DFT results

DFT-HSE06 predicts that monoclinic CrGaSe₃ [P2₁/m] (no spin) (remark: doubtful: it includes the strain energy of another functional's geometry) has an energy relative to the ferromagnetic start of 2615 meV per Cr atom.